{"compound": "orthorhombic O6PbTa2", "space_group": "Amm2, #38", "method": "r2SCAN+rVV10", "formation energy from the elements [eV/atom]": -2.77}